Compound & Space group & Method & Remark & Result \\
\hline
monoclinic O$_4$SbY & P2$_1$/c, monoclinic & r2SCAN & elastically unstable & stiffness coefficient c$_{11}$ 237 GPa; stiffness coefficient c$_{12}$ 98.5 GPa; stiffness coefficient c$_{13}$ 87.4 GPa; stiffness coefficient c$_{22}$ 317 GPa; stiffness coefficient c$_{23}$ 103 GPa; stiffness coefficient c$_{33}$ 316 GPa \\
orthorhombic strontium rhodium oxide SrRh$_2$O$_4$ & Pnma, orthorhombic & r2SCAN & - & stiffness coefficient c$_{44}$ 100 GPa; stiffness coefficient c$_{55}$ 68.2 GPa; stiffness coefficient c$_{66}$ 81.4 GPa \\
tetragonal potassium platinum hydride K$_3$PtH$_5$ & P4/mbm, tetragonal & r2SCAN & - & stiffness coefficient c$_{11}$ 30.6 GPa; stiffness coefficient c$_{12}$ 11.7 GPa; stiffness coefficient c$_{13}$ 13.2 GPa; stiffness coefficient c$_{33}$ 42.6 GPa; stiffness coefficient c$_{44}$ 8.8 GPa; stiffness coefficient c$_{66}$ 15.3 GPa \\
orthorhombic rubidium cobalt sulfide Rb$_2$CoS$_2$ & Ibam, orthorhombic & r²SCAN+rVV10 & - & stiffness coefficient c$_{44}$ 3.0 GPa; stiffness coefficient c$_{55}$ 14.0 GPa; stiffness coefficient c$_{66}$ 6.9 GPa \\
monoclinic molybdenum oxide MoO$_3$ & Pc, monoclinic & r²SCAN+rVV10 & elastically unstable & stiffness coefficient c$_{46}$ 25.3 GPa \\
hexagonal Hf-In compound Hf$_5$In & P-62m, hexagonal & r2SCAN & - & stiffness coefficient c$_{11}$ 193 GPa; stiffness coefficient c$_{12}$ 64.0 GPa; stiffness coefficient c$_{13}$ 71.2 GPa; stiffness coefficient c$_{33}$ 201 GPa; stiffness coefficient c$_{44}$ 62.5 GPa \\
rhombohedral AsSe$_3$Si & R-3, rhombohedral & r²SCAN+rVV10 & - & stiffness coefficient c$_{11}$ 73.9 GPa; stiffness coefficient c$_{12}$ 20.7 GPa; stiffness coefficient c$_{13}$ 5.6 GPa; stiffness coefficient c$_{33}$ 13.2 GPa; stiffness coefficient c$_{44}$ 3.3 GPa; stiffness coefficient c$_{14}$ -0.1 GPa \\
tetragonal V-Ag-Al compound VAgAl$_2$ & P4/mmm, tetragonal & r2SCAN & - & stiffness coefficient c$_{11}$ 271 GPa; stiffness coefficient c$_{12}$ 18.3 GPa; stiffness coefficient c$_{13}$ 81.3 GPa; stiffness coefficient c$_{33}$ 177 GPa; stiffness coefficient c$_{44}$ 66.7 GPa; stiffness coefficient c$_{66}$ 35.8 GPa \\